DFT results

orthorhombic tantalum monoboride (010) deposited on cubic zinc telluride (110)
functional: r2SCAN+rVV10
remark: this method failed a lab check: work of separation
work of separation: 2.42 J/m²

TlH2PO3 (Pna2_1, no. 33)
functional: r²SCAN
bulk over shear modulus: 1.70
longitudinal sound speed: 2.22 km/s
transverse sound speed: 1.27 km/s
mean sound speed: 1.41 km/s
Debye temperature: 173 K
minimum lattice thermal conductivity: 0.45 W/(m K)

Rh4MnSc3 (R-3m, no. 166)
functional: r²SCAN
states at the Fermi level: 0.24 per eV per atom

Na3YC3O9 (Ama2, no. 40), temperature: 300 K
functional: r²SCAN
isochoric heat capacity: 2.32 MJ/(m³ K)

AlBiPAs (Cc, no. 9)
functional: r²SCAN
lowest optical phonon at the zone centre (negative if imaginary): 48.70 cm⁻¹

Hf4ScN5 (R-3m, no. 166)
functional: r²SCAN
states at Fermi level with spin-orbit coupling: 0.27 per eV per atom
cohesive energy with spin-orbit coupling: 7.17 eV/atom

ZnMg2Sr2 (C2/c, no. 15)
functional: r²SCAN
colour CIELAB (L*): 86
colour CIELAB (a*): -1
colour CIELAB (b*): 4
colour CIELAB (C*): 4

ZrVSb (I4/mmm), (100) surface, 8.0 Å film
functional: BLYP
remark: doubtful: it includes the strain energy of another functional's geometry
surface energy: 1.07 J/m2

CuNaTe2 (P4/nmm, no. 129)
functional: r²SCAN
density: 5.48 g/cm³
energy above competing phases: 35 meV/atom
cohesive energy: 2.83 eV/atom
states at Fermi level: 0.37 per eV per atom

Lu4Sr3O9 (R3, no. 146)
functional: r²SCAN
largest longitudinal e: 0.78 C/m²
largest longitudinal d: 3.5 pC/N
largest shear d: 4.3 pC/N
size of hydrostatic d: 2.2 pC/N
largest longitudinal g: 18.8 mV m/N
largest thickness coupling k2: 1.3 %

Ge3C (R-3m, no. 166), in the unit cell of Si3C
functional: HSE06
density of states within about 0.2 eV of the Fermi level: 0.094 states/eV per atom

La(BH4)3 (Fm-3c)
functional: r²SCAN
formation energy: -0.34 eV/atom

SnTi4SiC2 (P-6m2, no. 187), -1% uniaxial deformation along [11-20]
functional: r²SCAN
lattice constant a: 3.108 Å
lattice constant c: 13.27 Å
density: 5.452 g/cm³
mean distance to the nearest neighbour: 2.291 Å
shortest distance from Sn to its first shell of neighbours: 2.946 Å
longest distance from Sn to its first shell of neighbours: 3.108 Å

GaAs (P42/mnm)
functional: HSE06+SOC
undoped Seebeck coefficient with scattering by density of states (600 K): -715 μV/K
undoped Seebeck coefficient with scattering by density of states (900 K): -536 μV/K

IrMn3Sc2 (P6_3/mmc, no. 194)
functional: r²SCAN
formation energy: -0.45 eV/atom

SrNiF6 (R-3m), Ni vacancy
functional: r2SCAN with HSE06 band edges
remark: further charges may be stable
unpaired electrons (charge +1): 1
unpaired electrons (charge 0): 4
unpaired electrons (charge -1): 1
unpaired electrons (charge -2): 0.00
unpaired electrons (charge -4): 0.00

Ba3SnS4 (Pmm2), at 8 GPa
functional: PET-OMAD-S (machine-learned potential)
volume: 25.2 Å³/atom

RbSrBiBr6 (P-31c)
functional: HSE06
theoretical least direct gap: 4.68 eV
theoretical band gap with spin-orbit coupling: 3.47 eV
theoretical least direct gap with spin-orbit coupling: 3.47 eV

hexagonal tantalum diboride (10-12) deposited on rhombohedral CuRhO2(01-12)
functional: r2SCAN+rVV10
shortest distance across: 1.47 Å
interface dipole: -0.10 eV

InKAs (C2/m, no. 12)
functional: TM
volume: 30.2 Å³/atom

MnMgAsO6 (P-31c, no. 163), temperature: 600 K
functional: r2SCAN+U
cubic forces at classical thermal displacements percent of harmonic: 22
four phonon percent of heat carrying phonons scattering: 5
tunnelling percent of conductivity: 12

SnCoS (P2_1/c, no. 14), temperature: 600 K
functional: r²SCAN
lattice thermal conductivity (a): 6.0 W/(m K)
lattice thermal conductivity (b): 5.6 W/(m K)
lattice thermal conductivity (c): 6.2 W/(m K)

PtSi64 (P-43m, no. 215)
functional: r²SCAN
remark: has imaginary modes
most imaginary phonon frequency: -46 cm-1
highest phonon frequency: 516 cm-1

GaLaN2 (P2_12_12_1, no. 19)
functional: an optimally tuned hybrid (PBE-based, with a spin-orbit correction)
theoretical excess of the least direct gap over the band gap, by the optimally tuned hybrid: 0.04 eV

Hg3SiS2F6 (P-3m1, no. 164)
functional: r2SCAN+rVV10
mean Bader charge (Hg): 0.78 e
mean Bader charge (Si): 3.41 e
mean Bader charge (S): -0.28 e
mean Bader charge (F): -0.86 e

In2FeS4 (I-42m, no. 121), temperature: 600 K
functional: r2SCAN+rVV10
lattice thermal conductivity within one 100 nm grain (a): 2.4 W/(m K)
lattice thermal conductivity within one 100 nm grain (b): 2.4 W/(m K)
lattice thermal conductivity within one 100 nm grain (c): 2.1 W/(m K)

FeNa6Br6Cl2 (Fm-3m, no. 225)
functional: r2SCAN+U+rVV10
electron density of states mass: 15 m_e
effective density of conduction states at 300 K: 1.4e+21 per cm³
distance to the next conduction band of its spin: 0.22 eV
hole density of states mass: 14 m_e
effective density of valence states at 300 K: 1.3e+21 per cm³
distance to the next valence band of its spin: 0.14 eV

TaTbO4 (C2/c, no. 15), V_O defect, 8f lattice site located at 0.24, 0.47, 0.21
functional: r2SCAN with HSE06 band edges
unpaired electrons (charge +2): 0.00
unpaired electrons (charge +1): 1
unpaired electrons (charge 0): 0.00
unpaired electrons (charge -1): 1
unpaired electrons (charge -2): 0.00

H2HgNCl (Pmma), +1% uniaxial strain along [010], other dimensions held
functional: evGW@r2SCAN
theoretical band gap: 5.46 eV

CoPd6Ag (P4/mmm)
functional: r²SCAN
bulk modulus: 166 GPa

Sn2Pb3SeTe4 (Cm, no. 8)
functional: r²SCAN
lattice constant a: 7.835 Å
lattice constant b: 4.523 Å
lattice constant c: 18.65 Å
density: 7.350 g/cm³
mean distance to the nearest neighbour: 3.171 Å
β of the conventional cell: 98.04 °

Al2GaInLa (Cmcm, no. 63)
functional: PBEsol
mean distance from In to its 5 nearest neighbours: 2.717 Å